Computed values

Compound, Symmetry, Theory, Result
BaPt4Au intermetallic, P-6m2, HSE, cell volume 118.4 Å³; number of formula units Z 1
Zr8MoSn2 intermetallic, Immm, r²SCAN, cell volume (Z = 2) 489.9 Å³
Ge2SbAuTe5, P3m1, PET-OMat-S (machine-learned potential), cell volume 253.2 Å³; number of formula units Z 1
ZnHgTe2, P-4m2, GGA-PBEsol, cell volume 124.7 Å³; number of atoms in the cell 4
manganese nickel beryllium telluride MnNi6BeTe, Amm2, r²SCAN+rVV10, cell volume (Z = 4) 454.3 Å³
potassium zinc arsenide K4ZnAs2, R-3m, PET-MAD-S 1.6 (machine-learned potential), cell volume (hexagonal axes) 760.5 Å³; number of atoms in the cell 21
NbZn2 intermetallic, P6/mmm, HISS+SOC, cell volume 45.73 Å³; number of formula units Z 1; volume per atom 15.24 Å³
PdGeAs, F-43m, GGA-PBE, cell volume 231.3 Å³; number of formula units Z 4
magnesium nickel silicide Mg2NiSi, P6_3/mmc, r²SCAN, cell volume 125.0 Å³; number of atoms in the cell 8
Ca2ZrTaO6, Fm-3m, HSE, cell volume (Z = 4) 529.5 Å³
ErMn4Fe2Sn6 intermetallic, Cmm2, GGA-PBE, cell volume 461.2 Å³; number of atoms in the cell 26
IrSn2, Fm-3m, GGA-PBEsol, cell volume 255.8 Å³; number of formula units Z 4
magnesium silver aluminum selenide MgAgAlSe3, Cm, HSE, cell volume (12 atoms) 304.0 Å³
MgCdSTe, P3m1, PBEsol+D3(BJ), cell volume 109.7 Å³; number of formula units Z 1; volume per atom 27.43 Å³
HfNbZr2Ti4As4, Amm2, GGA-PBEsol, cell volume 401.9 Å³; number of formula units Z 2
molybdenum telluride MoTe2, Pa-3, GGA-PBE, cell volume (12 atoms) 309.2 Å³